Simulation summary

Formula, Symmetry, Case, Theory, Result
In3GaO6, "R-3, no. 148", Ga_In, hybrid DFT (HSE06), (2+/0) CTL above the VBM 0.74 eV; (2+/0) CTL below the CBM 2.26 eV
Zr3SiO8, I-42m, "O vacancy, site 8i at 0.2 0.2 0.42", r²SCAN with HSE06 band edges, (2+/0) CTL above the VBM 3.98 eV; (2+/0) CTL below the CBM 1.68 eV; (0/-) CTL above the VBM 5.07 eV; (0/-) CTL below the CBM 0.59 eV; (-/2-) CTL above the VBM 5.46 eV; (-/2-) CTL below the CBM 0.19 eV